DFT results

According to r2SCAN, Sr2AuGa3 (Pmm2) has an E$_{hull}$ of 18 meV/atom, a cohesive energy (E$_{coh}$) of 3.23 eV per atom, a density of states at the Fermi level of 0.29 per eV per atom, a band value of the electronic specific heat coefficient of 4.08 mJ/(mol K²), a density of 6.28 g cm⁻³ and a formation energy with SOC of -0.654 eV per atom.